crystal, symmetry, case, method, remark, result
bilayer with Mo0.75W0.25S2 on top of MoTe2, -, -, r²SCAN+rVV10 with HSE06 band edges, -, conduction band discontinuity ΔEc (positive if higher in Mo0.75W0.25S2) -0.311 eV
NbAu3S3Se, R3m, fixed Ag3NbS3Se cell, DFT-r2SCAN, -, elastic constant C13 18.01 GPa; elastic constant C33 45.08 GPa; elastic constant C44 21.05 GPa; Poisson's ratio from the Hill-averaged bulk and shear moduli 0.236; longitudinal acoustic velocity (polycrystalline average) 2.828 km/s; polycrystalline transverse sound velocity 1.662 km/s
SnFe2CaO6, R3, -, r²SCAN+U, -, EFG Vzz (Ca) 3.26 ×10²¹ V/m²; η of the EFG at Ca 0.00; magnitude of the Ca quadrupole coupling constant 3.21 MHz; frequency of the uppermost Ca NQR line 0.689 MHz; EFG Vzz (Sn) 3.36 ×10²¹ V/m²; η of the EFG at Sn 0.00
TeSe4, Cc, electrons as charge carriers, HSE06 + spin-orbit coupling, -, Seebeck coefficient α for a doping density of 1e+18/cm³ at 300 K -620 uV/K; Seebeck coefficient α for a doping density of 1e+19/cm³ at 300 K -422 uV/K; Seebeck coefficient α for a doping density of 1e+20/cm³ at 300 K -228 uV/K; Seebeck coefficient α for a doping density of 1e+21/cm³ at 300 K -65 uV/K
LuCu6S8, Fm-3m, -, DFT-r2SCAN, -, Poisson's ratio from the Hill-averaged bulk and shear moduli 0.389; longitudinal acoustic velocity (polycrystalline average) 4.814 km/s; polycrystalline transverse sound velocity 2.049 km/s; Debye temperature from elastic constants 245.1 K
Pd2YB, P6222, -, DFT-r2SCAN, -, stiffness matrix element C11 220 GPa; stiffness matrix element C12 111 GPa; stiffness matrix element C13 106 GPa; stiffness matrix element C33 186 GPa; stiffness matrix element C44 45.7 GPa
Nb3BaO7N, Cm, -, r²SCAN shifted to the HSE06 gap, -, calculated blueshift of the absorption onset from the bandgap 0.15 eV; lowest photon energy with direct absorption coefficient α_dir ≥ 10 μm⁻¹ 3.92 eV; direct optical absorption coefficient α at λ = 589 nm 0.00 per μm; ideal solar cell efficiency for a 0.5 μm thick absorber with direct absorption only 6.5 %
KMgCl3·6H2O, C2/c, -, DFT-r2SCAN, -, EFG Vzz (K) 0.23 ×10²¹ V/m²; η of the EFG at K 0.54; magnitude of the K quadrupole coupling constant 0.338 MHz; frequency of the uppermost K NQR line 0.177 MHz; EFG Vzz (Mg) 0.21 ×10²¹ V/m²; η of the EFG at Mg 0.43
RhIr2V, P4/mmm, "(110)-plane biaxial strain: +2%, cell clamped out of plane", DFT-r2SCAN, doubtful, frequency of the lowest Γ-point optical mode (negative values denote imaginary frequencies) 59.60 1/cm
PdCdCsF6, Imma, -, r²SCAN shifted to the HSE06 gap, -, static refractive index n(0) 1.81; clamped-ion dielectric permittivity ε(∞) 3.28; n at 589 nm 2.03; birefringence in the long-wavelength limit 0.541; Δn(589 nm) 0.987; lowest photon energy with direct absorption coefficient α_dir ≥ 1 μm⁻¹ 2.61 eV
AlInAg2, C2/m, -, DFT-r2SCAN, -, unscreened Drude ħω_p 8.14 eV; smallest principal value of unscreened ħω_p 6.87 eV; lowest volume plasmon energy Ep 9.92 eV; LSPR quality factor −ε′/ε″ (λ = 633 nm) 1.0; solar absorptance of an opaque sample 20 %; fraction of daylight transmitted by a 10-nm-thick film 21 %
CoPdRhS4, Imma, -, DFT-r2SCAN, -, nearest-neighbour Co–S distance 2.26 Å; nearest-neighbour Pd–S distance 2.33 Å; nearest-neighbour Rh–S distance 2.35 Å